First-principles data

P63/mmc AuSn(0001) on P63/m Si3N4(10-10) | r²SCAN+rVV10 with HSE06 band edges (remark: this method failed a lab check: a barrier's change between two metals on one substrate) | electron Schottky barrier 3.98 eV | hole Schottky barrier 1.81 eV
Au6Sn2Bi3Sb (space group Amm2) | PET-MAD-S 1.6 (machine-learned potential) | average volume per atom 24.4 Å3/atom
AlCr5S8 (space group F-43m) | r²SCAN | vibrational free energy at 50 K 47 meV per atom | vibrational free energy at 100 K 46 meV per atom | vibrational free energy at 200 K 35 meV per atom | vibrational free energy at 298 K 15 meV per atom | vibrational free energy at 600 K -87 meV per atom | vibrational free energy at 1000 K -280 meV per atom
Fe4Ge2B (space group I4/mcm) | r²SCAN | volumetric mass density 7.51 g/cc | formation energy ΔEcp relative to the most competing phases 76 meV per atom | atomisation energy per atom 4.72 eV/atom | D(EF) 0.54 per eV per atom